First-principles data

| Crystal | Symmetry | Functional | Lowest plasma frequency of any direction [eV] | Highest plasma frequency of any direction [eV] | Plasma frequency along a [eV] | Plasma frequency along b [eV] | Plasma frequency along c [eV] | Root-mean-square Fermi velocity [10⁵ m/s] |
|---|---|---|---|---|---|---|---|---|
| Zr3S | P42/n | DFT-r2SCAN | 1.56 | 1.61 | 1.56 | 1.56 | 1.61 | 1.74 |
| hexagonal AgDySi | P-62m, #189 | DFT-r2SCAN | 1.12 | 1.88 | 1.12 | 1.12 | 1.88 | 3.45 |